Q: What does PET-OMat-S (machine-learned potential) give for BaSrZr<sub>2</sub>S<sub>6</sub> [P-6m2]?
A: The unit cell volume (10 atoms) is 253.4 Å³.

Q: What does r2SCAN+rVV10 give for BN [P-6m2]?
A: The unit cell volume is 34.97 Å³ and the number of formula units Z is 2.

Task: estimate the vdW-DF3-opt2 result for ilmenite-type KSbO<sub>3</sub>.
Answer: unit cell volume (hexagonal axes, Z = 6) 465.6 Å³

Task: estimate the DFT-r2SCAN result for Rb<sub>2</sub>CaSc<sub>2</sub>Te<sub>5</sub> [R3m].
Answer: unit cell volume (hexagonal axes, 30 atoms) 1031 Å³

Q: What does r2SCAN+U give for KMoF<sub>4</sub> [P4/mmm]?
A: The unit cell volume (Z = 1) is 111.6 Å³.

Task: estimate the DFT-r2SCAN result for Mg<sub>3</sub>RuPd<sub>2</sub>Sn<sub>3</sub> [P-62m].
Answer: unit cell volume 167.0 Å³ and number of formula units Z 1

Q: What does optB86b-vdW give for GaSnSb [P-3m1]?
A: The unit cell volume is 190.5 Å³ and the number of formula units Z is 2.

Task: estimate the r2SCAN+rVV10 result for MgCdZnAs<sub>2</sub> [P2<sub>1</sub>/m].
Answer: unit cell volume (10 atoms) 204.1 Å³ and volume per atom 20.41 Å³

Task: estimate the DFT-PBEsol result for CoNb<sub>3</sub>S<sub>6</sub> [P6<sub>3</sub>22].
Answer: unit cell volume 319.5 Å³ and number of formula units Z 2

Q: What does DFT-PBEsol give for Fr2AuScBr2Cl4 [I4/mmm]?
A: The unit cell volume is 629.1 Å³ and the number of atoms in the cell is 20.

Task: estimate the r2SCAN+rVV10 result for NaScCuAgCl<sub>6</sub> [R3].
Answer: unit cell volume (hexagonal axes) 677.2 Å³ and number of formula units Z 3

Q: What does DFT-r2SCAN give for CuMnO3 [Cmc21]?
A: The unit cell volume is 188.6 Å³ and the number of atoms in the cell is 20.

Task: estimate the rev-vdW-DF2 result for SnC2N2Se2 [P-1].
Answer: unit cell volume 296.5 Å³ and number of formula units Z 2

Task: estimate the DFT-HSE06 result for Ru<sub>2</sub>Rh [P-6m2].
Answer: unit cell volume 79.68 Å³, number of atoms in the cell 6 and volume per atom 13.28 Å³

Task: estimate the HISS result for K2CaCdBi2 [P-4m2].
Answer: unit cell volume 220.5 Å³ and number of formula units Z 1

Q: What does DFT-PBEsol give for ScBAl<sub>2</sub>N<sub>4</sub> [Pm]?
A: The unit cell volume is 79.53 Å³, the number of atoms in the cell is 8 and the volume per atom is 9.941 Å³.

Task: estimate the DFT-r2SCAN result for FeNi<sub>2</sub>B<sub>3</sub> [Cmcm].
Answer: unit cell volume (Z = 4) 190.1 Å³

Task: estimate the DFT-r2SCAN result for SrPdP [P63/mmc].
Answer: unit cell volume 132.5 Å³, number of formula units Z 2 and volume per atom 22.09 Å³

Q: What does DFT-r2SCAN give for EuFe<sub>2</sub>P<sub>2</sub> [I4/mmm]?
A: The unit cell volume (10 atoms) is 165.7 Å³.

Q: What does DFT-r2SCAN give for Zr<sub>2</sub>W<sub>3</sub>Os [R-3m]?
A: The unit cell volume (hexagonal axes, Z = 3) is 324.9 Å³.

Task: estimate the DFT-r2SCAN result for VCrCo6 [P-6m2].
Answer: unit cell volume 87.60 Å³ and number of atoms in the cell 8

Q: What does DFT-PBEsol give for Cd4SeTe3 [P3m1]?
A: The unit cell volume is 261.5 Å³ and the number of atoms in the cell is 8.

Task: estimate the DFT-PBEsol result for Mg<sub>2</sub>SiGeO<sub>6</sub> [C2/m].
Answer: unit cell volume 174.6 Å³ and number of formula units Z 2

Q: What does r2SCAN+rVV10 give for Re<sub>2</sub>Al [I4/mmm]?
A: The unit cell volume is 84.60 Å³ and the number of atoms in the cell is 6.